Compound & Space group & System & Functional & Remark & Result & experiment \\
\hline
CuNdOTe & P4/nmm & conduction-band electrons & HSE & - & Seebeck coefficient (1e+18 cm⁻³ doping, 300 K) -611 μV/K; Seebeck coefficient (1e+19 cm⁻³ doping, 300 K) -413 μV/K; Seebeck coefficient (1e+20 cm⁻³ doping, 300 K) -225 μV/K; Seebeck coefficient (1e+21 cm⁻³ doping, 300 K) -75 μV/K & - \\
SnHgRb$_2$Te$_4$ & I$\bar{4}$2m & - & r2SCAN+rVV10 and r2SCAN & - & maximum longitudinal piezoelectric stress coefficient 0.12 C/m2; piezoelectric coefficient d$_{33}$ maximized over crystal orientation 5.7 pC/N; maximum shear piezoelectric response d$_{shear}$ 12.4 pC/N; magnitude of the hydrostatic piezoelectric coefficient d$_h$ 0.0 pC/N; maximum longitudinal piezoelectric voltage coefficient 57.3 mV m/N; (k_t²)_max 0.5 % & - \\
MnFe$_7$P$_8$O$_{32}$ & Pm & - & HSE & - & calculated band gap E$_g$ 3.23 eV & - \\
HfN & P63/mmc & - & r²SCAN & - & D(E$_F$) with spin-orbit interaction 0.10 per eV per atom; cohesive energy per atom with spin-orbit coupling (SOC) 7.32 eV/atom & HfN (cubic, Fm-3m): cohesive energy 7.57 eV per atom (atomization energy from thermochemical data at 298 K) \\
BiCuPd$_6$ & P4/mmm & Pb-for-Bi substitution, site fraction 1/4 & r²SCAN & - & lattice parameter along the a axis 4.037 Å; unit-cell edge length c 7.680 Å; average distance from the dopant site to its 12 nearest neighbors 2.861 Å; relative change in mean atomic volume -0.272 % & - \\
Ba2TeSe3 & Immm & - & r2SCAN+rVV10 & - & volume-normalised absorption cross-section of a small spherical particle in water over 400–700 nm 18 μm²/μm³; volume-normalised absorption cross-section of a small spherical particle in water over 700–1350 nm 1.5 μm²/μm³ & - \\
Bi$_3$Te$_2$Se & P$\bar{3}$m1 & Mo-for-Bi substitution (site 2 of 3), site fraction 1/18 & r2SCAN+rVV10 & - & total magnetic moment per cell 3 μ_B; largest atomic spin magnetic moment 2.370 μ_B & - \\
Ca2CdO3 & Immm & - & SCAN+rVV10 & doubtful & orientationally averaged effective hole mass (harmonic average) 1.145 m_e & - \\